Simulation summary

According to r2SCAN+rVV10, Ga5Al10Sb8As7 [C2] has a V/N of 25.8 Å3/atom.
At the r2SCAN level, Co_Fe in Fe3Ga [Pm-3n, cubic] (1 of 24 replaced) shows an a of 4.616 Å, an avg. dopant–NN distance (14 neighbors) of 2.680 Å and a relative variation of the volume per atom of -0.292 %.
According to r2SCAN+rVV10, C14H19NO3 [P21, monoclinic] has an energy above the hull (EAH) of 141 meV/atom, a cohesive energy of the solid of 4.72 eV per atom and a D_calc of 1.31 g/cm³.
According to r2SCAN+rVV10, ThNF (thorium nitride fluoride) [R-3m, rhombohedral] has a V/N of 15.6 Å3/atom.
According to r2SCAN+rVV10, NiAuSn2Bi4 [P3m1] (no spin) has a formation energy from the elements of -0.06 eV per atom.
According to r2SCAN, CuCoS2 [R-3m] has a valence-band hole effective mass within the ab plane of 1.5 mₑ and a hole effective mass along [001] of 0.78 mₑ.
According to HSE06, a (10-10)-oriented DyAl3Cl12 surface [P3112, trigonal] (top layer 2 Cl, then 2 Cl (out of DyCl2), 2 Al, 2 Cl, 2 Cl, 2 Cl and Dy2Cl6, from the bulk band edges) (remark: 4f levels left out) has a surface electron affinity of 3.63 eV.
At the r2SCAN+U level, Cs2NiCo3F12 [C2/m] shows a density of states effective mass for electrons of 11 mₑ, an effective density of states for electrons at room temperature of 8.6e+20 cm^-3, a separation between the lowest conduction band and the next one of the same spin of 0.07 eV, an energy distance to the bottom of the conduction band of opposite spin of 3.33 eV, a valence-band hole effective mass of 41 mₑ and an effective hole mass for density of states calculations of 14 mₑ.
At the PBEsol level, CdAl5 [P-1, triclinic] shows a minimum optical phonon frequency ω_min at the Γ point (imaginary modes negative) of 64.89 cm^-1.
At the r2SCAN + spin-orbit coupling level, holes in CsIO3 [R3m] shows a Seebeck coefficient α for a doping density of 1e+18/cm³ at 900 K of 685 uV/K, a Seebeck coefficient α for a doping density of 1e+19/cm³ at 900 K of 487 uV/K, a Seebeck coefficient α for a doping density of 1e+20/cm³ at 900 K of 294 uV/K and a Seebeck coefficient α for a doping density of 1e+21/cm³ at 900 K of 133 uV/K.
According to TM, Mo2SnSe6 [Cm, monoclinic] (-2.4% equibiaxial strain in (001)) has a near-Fermi-level density of states (DOS, window half-width ≈ 0.2 eV) of 0.316 states/eV per atom.
According to r2SCAN+rVV10 with HSE06 band edges, SiO2(101) (P41212) covered by Ho(0001) (P63/mmc) (remark: this method failed a lab check: a barrier's change between two metals on one substrate; 4f levels left out) has a barrier height ΦBn of 1.65 eV and a barrier height ΦBp of 5.90 eV.